First-principles data

Formula	Symmetry	System	Method	Remark	Result	measured
Ba2 H2 O3	C2/m	-	HSE06	-	computed energy band gap 4.4 eV	-
Se1 Sn1	P2_1/m	-2% [100] uniaxial strain	r²SCAN+rVV10	-	computed energy band gap 0.5 eV	unstrained Se1 Sn1 (Pnma): band gap 0.9 eV (indirect)
As1 Eu1 F1 Zn1	P4/nmm	at 300 kelvin	r2SCAN	-	lattice thermal conductivity κL 4.0 W/m-K; lattice thermal conductivity κl in the absence of isotopic disorder 4.1 W/m-K; lattice thermal conductivity κL for 100 nm grains 2.8 W/m-K; lattice thermal diffusivity αL 1.9 mm²/s; ρc_v 2.11 MJ/(m³ K); heat-capacity-weighted relative anharmonic linewidth (% of phonon frequency) 2.1	-
Fe1 Hf1 Ru1 Si1	F-43m	-	r2SCAN	-	E_form -0.5 eV per atom	-
Cu11Zn3GeS15	P31m	(10-10) surface	r2SCAN	-	work function φ 5.5 eV	-
ternary skutterudite Co2Sn3Se3	-	-	r2SCAN	-	energy above the hull (EAH) 0.0 meV per atom; cohesive energy (E_coh) 3.70 eV per atom; density ρ 7.11 g/cm³; DFT+SOC formation energy -0.343 eV per atom	-
Rb2Ce2PaSe6	C2/m	-	r²SCAN+rVV10	-	magnetisation μ0M 0.030 T	-
O3 Ru1 Sr1	C2/m	-	r2SCAN	-	E_form -2.0 eV per atom	-
SrCoAsO6	P312	-	r²SCAN+U	-	electron effective mass mn* (density of states) 6.7 mₑ; conduction band effective density of states Nc at 300 K 4.3e+20 per cm³; energy difference from the first conduction band to the next with the same spin 0.01 eV; hole effective mass mp* 3.0 mₑ; density-of-states mass md* for holes 4.1 mₑ; valence band effective density of states Nv at 300 K 2.1e+20 per cm³	-
I6 In1 Rh1	C2	-	r2SCAN	-	r2SCAN band gap without spin-orbit coupling 1.40 eV	-
Be1 Cu2 Si1 Te4	I-42m	-	r2SCAN	-	r2SCAN-calculated ε_inf 10.72	-
O1 Sc2 Si2 Y2	I4/mmm	-	r2SCAN	-	average volume of yttrium atoms by Bader partitioning 17.5 Å3; average volume of scandium atoms by Bader partitioning 10.8 Å3; average volume of silicon atoms by Bader partitioning 34.2 Å3; average volume of oxygen atoms by Bader partitioning 11.9 Å3	-
C8H12ClCu	P-1	-	r²SCAN+rVV10	-	absolute value of the nuclear quadrupole coupling constant of chlorine 17.1 MHz; highest nuclear quadrupole resonance frequency of chlorine 8.59 MHz	-
Ga2 Hf6 Pd1	P-62m	-	r2SCAN	-	DOS at EF with SOC 0.72 per eV per atom	-
Fe1 Mn3 N1	Pm-3m	-	r2SCAN	-	average net Bader charge per Mn atom 0.63 e; average net Bader charge per Fe atom -0.24 e; average net Bader charge per N atom -1.64 e	-
B1 Ga2 O12 P3	P6_3/m	(10-11) facet	r2SCAN	perhaps lowered by a distortion	surface formation energy 0.8 J m-2	-
Ca1 Co12 O19	P6_3/mmc	-	r²SCAN+U	-	mean atomic volume 9 Å³/atom	-
TaRuGe	P-6m2	(11-20) surface, 10.6 Å film	GAM	-	surface formation energy 2.6 J m-2	-
CsV2Br6	C2/m	-	HSE06	-	largest sphere-integrated V moment magnitude 2.53 Bohr magnetons	-
Ge2 Ni1	Fm-3m	(111) facet	RPBE	on (111), C next to Ge, H to Ni	DFT-RPBE energy of side-by-side CH4 dissociation products 0.95 eV	-
La2 Ru1 Zn6	C2/m	-	r2SCAN	-	absolute value of the nuclear quadrupole coupling constant of ruthenium 62.1 MHz; highest nuclear quadrupole resonance frequency of ruthenium 18.6 MHz	-
CaTe(100)/NaBr(100) stack	-	-	r²SCAN+rVV10	-	work per unit area to separate the interface into two free surfaces 0.24 J m-2; d_min (film–substrate) 3.14 Å; interfacial dipole energy 0.69 eV	-
non-crystalline In9As34Se57	-	-	r²SCAN+rVV10	a learned potential made the glass	density ρ 4.68 g/cm³	-
K2Fe3(P2O7)2·2H2O	P2_1/c	-	r²SCAN+U	-	energy above the hull (EAH) 0.0 meV per atom; density ρ 3.03 g/cm³	-